{"formula": "La4Pd3O8", "sg": "I4/mmm", "xc": "MACE-MPA-0 (machine-learned potential)", "volume of the unit cell (30 atoms) [Å³]": 450.4}
{"formula": "NbZr3N4", "sg": "Cmmm", "xc": "r²SCAN", "unit cell volume (16 atoms) [Å³]": 187.4}